DFT results

r²SCAN gives tetragonal Ti₂FeNiIr₂In₂ (space group P4̄m2, No. 115) a bulk modulus of 181 GPa.